Calculated properties

Compound & Symmetry & Theory & Result \\
\hline
rhombohedral Ga$_{7}$S$_{10}$ & R32, #155 & r2SCAN & percentage lattice strain Δa/a at 1% volume dilatation 0.39; Δc/c$_{0}$ in percent at a ΔV/V$_{0}$ of 1% 0.22 \\
RuPSe & P21/c & r2SCAN & percentage lattice strain Δa/a at 1% volume dilatation 0.35; percent change in lattice parameter b per 1% change in volume 0.29; Δc/c$_{0}$ in percent at a ΔV/V$_{0}$ of 1% 0.32 \\